Calculated properties

r²SCAN + SOC run on trigonal Al1 O3 Si1 (P-31m, trigonal), conduction-band electrons finished: Seebeck coefficient at 300 K (doping 1e+18 per cm³) = -775 μV/K, Seebeck coefficient at 300 K (doping 1e+19 per cm³) = -577 μV/K, Seebeck coefficient at 300 K (doping 1e+20 per cm³) = -380 μV/K, Seebeck coefficient at 300 K (doping 1e+21 per cm³) = -194 μV/K
r²SCAN + SOC run on tetragonal Ag1 Bi1 O1 S1 (P4/nmm, tetragonal), conduction-band electrons (remark: The undoped crystal's own electrons and holes change the coefficient by 10 μV/K or more up to 10¹⁸ per cm³ at 900 K, and the second set's often at heavier doping and lower temperature too. Those values hang on the gap, and on giving electrons and holes the same relaxation time. r2SCAN usually makes a gap too narrow. HSE06 gives these bands a gap of 1.12 eV) finished: Seebeck coefficient at 300 K (doping 1e+18 per cm³) = -330 μV/K, Seebeck coefficient at 300 K (doping 1e+19 per cm³) = -151 μV/K, Seebeck coefficient at 300 K (doping 1e+20 per cm³) = -55 μV/K
r²SCAN + SOC run on hexagonal Hg1 Sn1 Yb1 (P6₃mc, hexagonal), holes (remark: The undoped crystal's own electrons and holes change the coefficient by 10 μV/K or more up to 10²¹ per cm³ at 300 K, up to 10²¹ at 600 K and up to 10²¹ at 900 K, and the second set's often at heavier doping and lower temperature too. Those values, of which some even have their sign reversed, hang on the overlap, and on giving electrons and holes the same relaxation time. r2SCAN can close a real gap) finished: Seebeck coefficient at 300 K (doping 1e+18 per cm³) = -53 μV/K, Seebeck coefficient at 300 K (doping 1e+19 per cm³) = -53 μV/K, Seebeck coefficient at 300 K (doping 1e+20 per cm³) = -54 μV/K, Seebeck coefficient at 300 K (doping 1e+21 per cm³) = -62 μV/K
r²SCAN + SOC run on MgHg3Te4 (I-42m), electrons (remark: The undoped crystal's own electrons and holes change the coefficient by 10 μV/K or more up to 10¹⁸ per cm³ at 600 K and up to 10¹⁸ at 900 K, and the second set's often at heavier doping and lower temperature too. Those values hang on the gap, and on giving electrons and holes the same relaxation time. r2SCAN usually makes a gap too narrow. HSE06 gives these bands a gap of 0.54 eV) finished: Seebeck coefficient at 300 K (doping 1e+18 per cm³) = -108 μV/K, Seebeck coefficient at 300 K (doping 1e+19 per cm³) = -42 μV/K
HSE06 + SOC run on orthorhombic Ge1 S1 Sb1 (Pnna, orthorhombic), conduction-band electrons finished: Seebeck coefficient at 300 K (doping 1e+18 per cm³) = -529 μV/K, Seebeck coefficient at 300 K (doping 1e+19 per cm³) = -334 μV/K, Seebeck coefficient at 300 K (doping 1e+20 per cm³) = -158 μV/K, Seebeck coefficient at 300 K (doping 1e+21 per cm³) = -50 μV/K
r²SCAN + SOC run on Y4Al4O11 (Pm), electrons finished: Seebeck coefficient at 300 K (doping 1e+18 per cm³) = -610 μV/K, Seebeck coefficient at 300 K (doping 1e+19 per cm³) = -412 μV/K, Seebeck coefficient at 300 K (doping 1e+20 per cm³) = -221 μV/K, Seebeck coefficient at 300 K (doping 1e+21 per cm³) = -66 μV/K
r²SCAN + SOC run on orthorhombic Co2 Sb2 Sc1 Ta1 (Pmn2₁, orthorhombic), conduction-band electrons (remark: The undoped crystal's own electrons and holes change the coefficient by 10 μV/K or more up to 10¹⁹ per cm³ at 900 K, and the second set's often at heavier doping and lower temperature too. Those values hang on the gap, and on giving electrons and holes the same relaxation time. HSE06 gives these bands a gap of 1.21 eV) finished: Seebeck coefficient at 300 K (doping 1e+18 per cm³) = -628 μV/K, Seebeck coefficient at 300 K (doping 1e+19 per cm³) = -431 μV/K, Seebeck coefficient at 300 K (doping 1e+20 per cm³) = -247 μV/K, Seebeck coefficient at 300 K (doping 1e+21 per cm³) = -98 μV/K
HSE06 + SOC run on monoclinic Ba2 Bi2 S5 (C2/m, monoclinic), conduction-band electrons finished: Seebeck coefficient at 300 K (doping 1e+18 per cm³) = -452 μV/K, Seebeck coefficient at 300 K (doping 1e+19 per cm³) = -260 μV/K, Seebeck coefficient at 300 K (doping 1e+20 per cm³) = -113 μV/K, Seebeck coefficient at 300 K (doping 1e+21 per cm³) = -53 μV/K